Calculated properties

formula  symmetry  functional  unit-cell volume [Å³]  number of formula units Z
alpha-NaVO3  C2/c  r²SCAN  553.6  8